Cd$_{2}$Hg$_{2}$ZnS$_{5}$ in R3m
functional: r²SCAN+D4
directionally averaged hole effective mass (harmonic mean): 0.254 m_e

1L-WS$_{2}$/titanium diselenide
functional: r²SCAN+rVV10
energy per unit area to separate the interface into unrelaxed slabs: 0.278 J/m^2
out-of-plane spacing between the 2D layer and the electrode: 3.397 angstrom
work function Φ of the contact: 5.522 eV
vacuum level shift on adding the 2D layer: -0.103 eV

SrCr3(BO3)4 in R32
functional: r²SCAN+U
saturation magnetic polarisation J$_{s}$: 0.47 T
spin polarization at E$_{F}$: 100 %

Cu$_{2}$AlGaSe$_{4}$ in I-4
functional: LDA
lowest q = 0 optical phonon frequency ν$_{opt}$ (minus sign if imaginary): 66.91 cm⁻¹

TiFeCoZn in Pmmm
functional: r2SCAN
minimum Fe–Zn interatomic distance: 2.53 angstrom
minimum Ti–Co interatomic distance: 2.53 angstrom

trigonal barium antimonate (10-12)/orthorhombic Bi$_{2}$TeO$_{6}$(010) interface
functional: r²SCAN+rVV10 with HSE06 band edges
valence band offset ΔE$_{v}$ (positive if lower in Bi$_{2}$TeO$_{6}$): -0.84 eV
conduction band offset ΔE$_{c}$ (positive if lower in Bi$_{2}$TeO$_{6}$): 1.06 eV

La$_{2}$Mn$_{3}$ZnGe$_{4}$ in P-4m2
functional: r2SCAN
formation energy: -0.63 eV per atom

SrSi$_{6}$N$_{8}$ in Imm2, Si monovacancy (VSi), crystallographic site 4d, (x, y, z) = (0, 0.37, 0.49)
functional: r²SCAN with HSE06 band edges
E(2-/3-) - E$_{VBM}$: 2.84 eV
E$_{CBM}$ - E(2-/3-): 1.61 eV
E(3-/4-) - E$_{VBM}$: 4.14 eV
E$_{CBM}$ - E(3-/4-): 0.31 eV

monoclinic HZO(001) [ferroelectric hafnia (100)] with a hexagonal Mo$_{2}$GaC(0001) overlayer
functional: r²SCAN+rVV10
closest atomic contact across the interface: 1.98 angstrom
interfacial dipole energy: 0.23 eV

In$_{2}$Ga$_{3}$BP$_{6}$ in Pmm2
functional: PBEsol
lowest q = 0 optical phonon frequency ν$_{opt}$ (minus sign if imaginary): 48.49 cm⁻¹

BiSiTe$_{3}$ in R-3
functional: r²SCAN shifted to the HSE06 gap+SOC
calculated absorption onset energy minus bandgap: 0.19 eV
direct absorption onset at α = 10 μm⁻¹: 1.34 eV
direct-transition absorption coefficient α(589 nm): 45 per μm
photovoltaic efficiency limit of a 0.5 μm film from direct optical transitions: 12.8 %

Na$_{5}$CeO$_{5}$ in C2/m
functional: r2SCAN
calculated energy band gap: 0.00 eV

AgNi$_{2}$F$_{6}$ in P4$_{2}$/mnm
functional: r²SCAN+U
Ag 4d PDOS per atom integrated over occupied states: 9.3
occupied Ag 4d band center relative to the valence band maximum: -2.43 eV
Ni 3d PDOS per atom integrated over occupied states: 8.1
occupied Ni 3d band center relative to the valence band maximum: -2.29 eV
F 2p PDOS per atom integrated over occupied states: 5.7
occupied F 2p band center relative to the valence band maximum: -3.66 eV

Y$_{7}$Ru$_{2}$Te$_{2}$(011) in Imm2, Y termination above Y and Te
functional: r2SCAN
surface energy averaged over both terminations: 0.72 J/m^2
average isotropic surface stress (positive = tensile): 1.6 N/m

RbCu3O2 in P-3m1
functional: r2SCAN
volume per atom: 19.4 Å^3/atom

Li$_{4}$FeNbO$_{6}$ in C2
functional: r²SCAN+U shifted to the HSE06 gap
direct absorption onset at α = 1 μm⁻¹: 3.90 eV
calculated absorption onset energy minus bandgap: 0.13 eV
direct absorption onset at α = 10 μm⁻¹: 4.71 eV
direct-transition absorption coefficient α(589 nm): 0.00 per μm
photovoltaic efficiency limit of a 0.5 μm film from direct optical transitions: 0.1 %

CdGeP$_{2}$ chalcopyrite, substitutional Bi on the Ge site (BiGe), substitution level 1/10
functional: MGGAC
net spin magnetisation per cell: 1 μ_B
maximum atom-resolved spin moment: 0.110 μ_B

Sc3WRu4 in R-3m
functional: r2SCAN
shear modulus: 97.0 GPa
Young's modulus E: 249 GPa
lateral contraction ratio ν: 0.28
mass per unit volume: 9.47 g/cc
bulk modulus −V(∂P/∂V): 192 GPa
universal elastic anisotropy (A$_{U}$): 0.24

CaIr4Ga6 in I-42m
functional: r2SCAN
calculated energy band gap: 0.00 eV

antifluorite Li$_{2}$Se in Fm-3m
functional: r2SCAN
average Bader volume of Li: 3.8 Å3
average Bader volume of Se: 46.1 Å3

Y$_{3}$Pd$_{3}$Si$_{2}$Ge in P-62m
functional: r2SCAN
formation energy: -0.99 eV per atom

Ca$_{2}$FeNbO$_{6}$ in P2$_{1}$/c
functional: r²SCAN+U
energy above hull (E$_{hull}$): 0.0 meV atom⁻¹
mass per unit volume: 4.61 g/cc

YPd$_{3}$In$_{2}$ in Pnma
functional: r2SCAN
Y 4d PDOS per atom integrated over occupied states: 1.9
band center ε_4d − E$_{F}$ of occupied Y states: -2.70 eV
Pd 4d PDOS per atom integrated over occupied states: 9.3
band center ε_4d − E$_{F}$ of occupied Pd states: -3.21 eV
In 5s PDOS per atom integrated over occupied states: 1.1
band center ε_5s − E$_{F}$ of occupied In states: -6.29 eV

B-Ta$_{2}$O$_{5}$, O monovacancy (VO), 8f site at (0.11, 0.45, 0.97), most favorable growth conditions for the defect
functional: r²SCAN with HSE06 band edges
remark: further charges may be stable
E$_{f}$(q = +2, E$_{F}$ = E$_{VBM}$): -5.88 eV
E$_{f}$(q = +1, E$_{F}$ = E$_{VBM}$): -2.04 eV
E$_{f}$(q = 0, E$_{F}$ = E$_{VBM}$): 2.29 eV

NaTl$_{2}$CuF$_{8}$ in P-1
functional: r²SCAN+U
formation energy: -2.10 eV per atom

CuCdVO$_{4}$(100) in Cmcm, O termination above CuCdVO$_{2}$
functional: r2SCAN
surface energy per unit area: 0.67 J/m^2

K$_{2}$Cr$_{2}$O$_{7}$ in C2/c
functional: r2SCAN
optical dielectric constant: 2.84
lattice contribution to the static dielectric constant: 3.58
refr. index: 1.68
optical birefringence: 0.110
reflectivity below the band gap: 0.065
high-frequency polarizability α$_{∞}$: 16.1 Å³ per formula unit
experimental value: K2Cr2O7 (P-1): refractive index 1.738 (single index listed)

KYSnBr$_{6}$ in P-31c
functional: r²SCAN+rVV10
average Bader volume of K: 22.2 Å3
average Bader volume of Y: 14.8 Å3
average Bader volume of Sn: 23.4 Å3
average Bader volume of Br: 42.8 Å3

Zr$_{2}$MnFe$_{3}$ in P6$_{3}$/mmc
functional: r2SCAN
Zr 4d PDOS per atom integrated over occupied states: 3.2
band center ε_4d − E$_{F}$ of occupied Zr states: -2.03 eV
Mn 3d PDOS per atom integrated over occupied states: 5.8
band center ε_3d − E$_{F}$ of occupied Mn states: -2.08 eV
Fe 3d PDOS per atom integrated over occupied states: 6.8
band center ε_3d − E$_{F}$ of occupied Fe states: -2.25 eV

MgPt$_{2}$Al$_{2}$ in P-3m1
functional: r2SCAN
formation energy: -0.97 eV per atom

face-centered cubic palladium(111) with a tetragonal molybdenum dioxide (101) overlayer
functional: r²SCAN+rVV10
ideal work of separation (W$_{sep}$): 2.73 J/m^2
closest atomic contact across the interface: 2.16 angstrom

RbKNaAs in P63mc
functional: LDA
calculated smallest valence-to-conduction band gap at the same k-point: 0.208 eV